{"compound": "InGaZnO₄", "space_group": "P2/m", "system": "Fᵢ–Mg(Zn) center, an ordered alloy", "method": "r²SCAN", "remark": "Mg_Zn–F_i can rearrange into a lower defect", "(0/-) thermodynamic transition level above the valence band edge [eV]": 0.18}
{"compound": "a-Si₀.₆Y₀.₄O₀.₉₈N₀.₅₅", "method": "a learned potential", "density ρ [g cm⁻³]": 3.841, "number density of atoms [atoms/nm³]": 77.142, "coordination number averaged over all cations": 5.041}
{"compound": "Am(CN₂)Cl", "space_group": "P2₁/m", "method": "r²SCAN", "formation energy relative to the convex hull [meV atom⁻¹]": 0.0, "cohesive energy per atom [eV per atom]": 5.29, "density ρ [g cm⁻³]": 7.02, "SOC-corrected formation energy [eV per atom]": -1.164}
{"compound": "La3TeI7", "space_group": "P3m1", "system": "(11-20) surface", "method": "r2SCAN+rVV10", "surface energy per unit area [J/m2]": 0.47}
{"compound": "BaMg₂Au₃", "space_group": "Cmcm", "method": "r²SCAN", "Ba 5d projected DOS at the Fermi level (states/eV per Ba atom)": 0.82, "Au 5d projected DOS at the Fermi level (states/eV per Au atom)": 0.043}
{"compound": "a-GeO₂-TiO₂-SiO₂-Ta₂O₅ (molar ratio 35.9:29.3:26.1:8.7)", "method": "r2SCAN+rVV10", "remark": "a learned potential made the glass; this method failed its lab check; its conductivities tend to be low", "Allen–Feldman (AF) thermal conductivity at T = 300 K [W/m·K]": 0.641, "α(300 K) [mm²/s]": 0.333}
{"compound": "Sr₂Ag₂Sn₃", "space_group": "C2/m", "method": "r²SCAN", "formation enthalpy [eV per atom]": -0.39}
{"compound": "Pt₂In", "space_group": "P6₃/mmc", "system": "at 10 GPa", "method": "r2SCAN+SOC", "average DOS within approximately ±0.2 eV of the Fermi level [states/eV per atom]": 0.276}
{"compound": "TiSi₂O₆", "space_group": "C2/c", "system": "n-type conduction", "method": "HSE06 + SOC", "remark": "The electrons are so heavy that they may hop rather than move in bands, which the calculation assumes", "300 K Seebeck coefficient when doped to 1e+18 carriers per cubic centimeter [μV/K]": -779, "300 K Seebeck coefficient when doped to 1e+19 carriers per cubic centimeter [μV/K]": -580, "300 K Seebeck coefficient when doped to 1e+20 carriers per cubic centimeter [μV/K]": -382, "300 K Seebeck coefficient when doped to 1e+21 carriers per cubic centimeter [μV/K]": -180}
{"compound": "PdVS₂", "space_group": "P-6m2", "system": "(10-10)-oriented surface, outermost layer PdS₂, subsurface V and, on the other side, outermost layer V, subsurface PdS₂", "method": "r²SCAN", "mean surface energy γ [J/m2]": 1.00, "average isotropic surface stress (positive = tensile) [N/m]": 0.2}
{"compound": "C₁₂H₂₆Cl₂N₆O₁₂Pd", "space_group": "P-1", "method": "r2SCAN+rVV10", "formation energy relative to the convex hull [meV atom⁻¹]": 561, "cohesive energy per atom [eV per atom]": 4.00, "density ρ [g cm⁻³]": 2.05}
{"compound": "BaSrZrO₄", "space_group": "I4mm", "method": "r²SCAN", "wavenumber ν̃ of the most intense IR line [cm⁻¹]": 548, "highest infrared intensity among the vibrational modes [km/mol]": 1863, "total IR intensity [km/mol]": 7545, "highest polar longitudinal optical phonon frequency [cm⁻¹]": 688}
{"compound": "Rb₃LiPu₂O₆", "space_group": "C2/m", "method": "r2SCAN+U", "theoretical band gap E_g [eV]": 1.50}
{"compound": "rock-salt PbSe", "space_group": "Fm-3m", "system": "n-type conduction", "method": "r2SCAN + SOC", "remark": "The undoped crystal's own electrons and holes change the coefficient by 10 μV/K or more up to 10¹⁸ per cm³ at 300 K, up to 10¹⁹ at 600 K and up to 10¹⁹ at 900 K, and the second set's often at heavier doping and lower temperature too. Those values hang on the gap, and on giving electrons and holes the same relaxation time. r2SCAN usually makes a gap too narrow. HSE06 gives these bands a gap of 0.14 eV", "300 K Seebeck coefficient when doped to 1e+18 carriers per cubic centimeter [μV/K]": -167, "300 K Seebeck coefficient when doped to 1e+19 carriers per cubic centimeter [μV/K]": -108, "300 K Seebeck coefficient when doped to 1e+20 carriers per cubic centimeter [μV/K]": -51}
{"compound": "AlCr₂Se₄", "space_group": "Fd-3m", "method": "r²SCAN", "nearest-neighbour bond length d(Al–Se) [Å]": 2.43, "nearest-neighbour bond length d(Cr–Se) [Å]": 2.58}
{"compound": "orthorhombic Sr₂Ge", "method": "HSE06 + SOC", "600 K intrinsic carrier concentration [cm⁻³]": 1.7e+16, "900 K intrinsic carrier concentration [cm⁻³]": 5.8e+17}
{"compound": "ZrVW", "space_group": "Imma", "method": "r²SCAN", "ε_2^inter(0.5 eV)": 89, "ε_2^inter(0.75 eV)": 54, "ε_2^inter(1 eV)": 37, "ε_2^inter(1.25 eV)": 34, "ε_2^inter(1.5 eV)": 33, "ε_2^inter(2 eV)": 37}
{"compound": "Y₂Pt₂Cu", "space_group": "Immm", "method": "PET-OMat-S (machine-learned potential)", "lowest zone-centre optic mode frequency (negative when imaginary) [cm⁻¹]": 68.63}
{"compound": "Sc4Ga2O9", "space_group": "Cmc21", "method": "HSE06", "theoretical E_g^dir [eV]": 5.38, "density ρ [g cm⁻³]": 4.56, "ΔE vs. competing phases [meV atom⁻¹]": 41}
{"compound": "TaV₂Si₆", "space_group": "C222", "method": "PBEsol", "lowest zone-centre optic mode frequency (negative when imaginary) [cm⁻¹]": 134.9}
{"compound": "CsAlP₂Se₂S₅", "space_group": "C2", "method": "r2SCAN+rVV10", "theoretical band gap E_g [eV]": 2.39}
{"compound": "HfNbZn4", "space_group": "F-43m", "method": "r²SCAN", "real permittivity ε′ at 633 nm": 1.9, "imaginary part of the dielectric function at 633 nm": 18}
{"compound": "HfTi₂Co₄Sn₂Sb", "space_group": "Imm2", "system": "(100)-oriented surface", "method": "PBEsol", "work function Φ [eV]": 4.21}
{"compound": "Co₅PdSe₈", "space_group": "F-43m", "method": "r²SCAN", "Co 3d projected DOS at the Fermi level (states/eV per Co atom)": 0.43, "Pd 4d projected DOS at the Fermi level (states/eV per Pd atom)": 0.62, "Se 4p projected DOS at the Fermi level (states/eV per Se atom)": 0.30}